Simulation summary

Al2Te5 (C2/m), at 600 K | r2SCAN+rVV10 | median heat-carrier speed in the most thermally conductive direction 1.4 km s⁻¹ | median relaxation time τ of the heat carriers in the direction of maximum thermal conductivity 6.2 ps
CrW2Te2Se4 (Pc), at 300 K | r2SCAN+rVV10 | v_median of heat carriers along the axis of smallest κ 1.1 km s⁻¹ | median relaxation time of heat-carrying phonons along the lowest-κ direction 100 ps
CaB2S4 (Cccm, No. 66), calculated at 600 K | DFT (r2SCAN) | median heat-carrier speed in the most thermally conductive direction 3.4 km s⁻¹ | median relaxation time τ of the heat carriers in the direction of maximum thermal conductivity 1.8 ps
strontium nitride fluoride (Sr2NF) (R-3m, No. 166), calculated at 300 K | DFT (r2SCAN) | v_median of heat carriers along the axis of smallest κ 1.5 km s⁻¹ | median relaxation time of heat-carrying phonons along the lowest-κ direction 2.9 ps
BiMn2O2(PO4) (Pnma), at 300 K | r2SCAN+U | median heat-carrier speed in the most thermally conductive direction 1.8 km s⁻¹
ordered SnSe1.5S0.5 (Pm, No. 6), calculated at 300 K | r2SCAN+rVV10 | median heat-carrier speed in the most thermally conductive direction 2.2 km s⁻¹ | median relaxation time τ of the heat carriers in the direction of maximum thermal conductivity 12 ps
Hf2N2S (Immm, No. 71), calculated at 600 K | DFT (r2SCAN) | v_median of heat carriers along the axis of smallest κ 2.0 km s⁻¹ | median relaxation time of heat-carrying phonons along the lowest-κ direction 23 ps
copper(II) titanate (CuTiO3) (P-1, No. 2), calculated at 300 K | DFT (r2SCAN) | v_median of heat carriers along the axis of smallest κ 2.0 km s⁻¹ | median relaxation time of heat-carrying phonons along the lowest-κ direction 9.1 ps
calcium thioaluminate (CaAl2S4) (Fddd, No. 70), calculated at 300 K | DFT (r2SCAN) | v_median of heat carriers along the axis of smallest κ 2.4 km s⁻¹ | median relaxation time of heat-carrying phonons along the lowest-κ direction 7.1 ps